Simulation summary

We ran GAM on AgNiPd3Sn [R3m, #160] and found that its unit cell volume (hexagonal axes) is 307.8 Å³ and its number of formula units Z is 3.
We ran SCAN+rVV10 on Ba2RuRhGe2 [P-4m2, #115] and found that its unit cell volume (6 atoms) is 154.8 Å³.
When IrGe2 [Fm-3m, #225] is calculated with PBEsol, the unit cell volume (12 atoms) is 206.1 Å³.
When B20 PdAl is calculated with r2SCAN, the unit cell volume (8 atoms) is 115.1 Å³.
We ran LDA on MgPb3SnSe5 [R3m, #160] and found that its unit cell volume (hexagonal axes) is 764.7 Å³ and its number of atoms in the cell is 30.
We ran PET-OMAD-S (machine-learned potential) on TaVO5 [I4mm] and found that its conventional cell volume (14 atoms) is 237.3 Å³ and its volume per atom is 16.95 Å³.
When zinc blende aluminum arsenide [F-43m, #216] is calculated with PBEsol, the volume of the conventional unit cell is 182.7 Å³, the number of formula units Z is 4 and the volume per atom is 22.84 Å³.
When Sc2GaAl3N6 [P3m1] is calculated with r2SCAN, the volume of the conventional unit cell (12 atoms) is 113.8 Å³.